Calculated properties

crystal  symmetry  case  method  result
C<sub>8</sub>H<sub>9</sub>F<sub>8</sub>N<sub>4</sub>NiP  No. 15  -  r²SCAN+rVV10  V<sub>zz</sub>(Ni) 7.66 ×10²¹ V/m²; asymmetry parameter η of the Ni EFG tensor 0.05; abs(C<sub>Q</sub>) for Ni 30.0 MHz; frequency of the uppermost Ni NQR line 15.0 MHz; V<sub>zz</sub>(P) -0.78 ×10²¹ V/m²; asymmetry parameter η of the P EFG tensor 0.82
V3W  Pm-3n  (310) surface  r2SCAN meta-GGA  surface energy 2.90 J m⁻²